Calculated properties

formula	space group	functional	result
Ba2MnHfTe5	Cmc21	r²SCAN+rVV10	field gradient Vzz (Mn) 3.51 ×10²¹ V/m²; field gradient's asymmetry (Mn) 0.58; quadrupole coupling size (Mn) 28.0 MHz; highest NQR line (Mn) 7.95 MHz; field gradient Vzz (Hf) -16.7 ×10²¹ V/m²; field gradient's asymmetry (Hf) 0.18
Ca2InGa	P4/mmm	DFT-r2SCAN	field gradient Vzz (Ca) 0.10 ×10²¹ V/m²; field gradient's asymmetry (Ca) 0.00; quadrupole coupling size (Ca) 0.102 MHz; highest NQR line (Ca) 0.022 MHz; field gradient Vzz (In) -2.29 ×10²¹ V/m²; field gradient's asymmetry (In) 0.00
CaSc2Ag3	P4/mmm	DFT-r2SCAN	field gradient Vzz (Ca) -1.86 ×10²¹ V/m²; field gradient's asymmetry (Ca) 0.00; quadrupole coupling size (Ca) 1.83 MHz; highest NQR line (Ca) 0.393 MHz; field gradient Vzz (Sc) 0.63 ×10²¹ V/m²; field gradient's asymmetry (Sc) 0.00
Ca5AgAl2	I4/mcm	DFT-r2SCAN	field gradient Vzz (Ag) -1.10 ×10²¹ V/m²; field gradient's asymmetry (Ag) 0.00; field gradient Vzz (Al) -1.66 ×10²¹ V/m²; field gradient's asymmetry (Al) 0.53; quadrupole coupling size (Al) 5.89 MHz; highest NQR line (Al) 1.68 MHz